Simulation summary

When the O vacancy (V_{O}) in Ba₃Sc(CO₃)F₇ (space group Cmcm) (8g (0.1, 0.59, 0.25)) is calculated with HSE06 (remark: further charges may be stable), the transition level above valence band (+2/+1) is 2.69 eV, the transition level below conduction band (+2/+1) is 4.46 eV, the transition level above valence band (+1/0) is 3.04 eV, the transition level below conduction band (+1/0) is 4.11 eV, the transition level above valence band (0/-1) is 6.39 eV and the transition level below conduction band (0/-1) is 0.76 eV.

When P on the Ga site (P_{Ga}) in melt-quenched amorphous Ga₂O₃ (average over sites) is calculated with HSE06 (remark: this method failed its lab check; a learned potential made the glass), the transition level above valence band (+2/0) is 3.50 eV and the transition level below conduction band (+2/0) is 0.25 eV.

We ran r2SCAN with HSE06 band edges on Mg on the Ga site (Mg_{Ga}) in Ca₆GaN₅ (space group P6₃/mcm) (remark: further charges may be stable) and found that its transition level above valence band (0/-1) is 0.63 eV and its transition level below conduction band (0/-1) is 1.00 eV.

When I on the Se site (I_{Se}) in CsAs₂Se₃ (space group Pnma) (4c (0.09, 0.25, 0.59)) is calculated with r2SCAN+rVV10 with HSE06 band edges, the transition level above valence band (+1/0) is 1.21 eV, the transition level below conduction band (+1/0) is 0.87 eV, the transition level above valence band (0/-1) is 1.35 eV and the transition level below conduction band (0/-1) is 0.73 eV.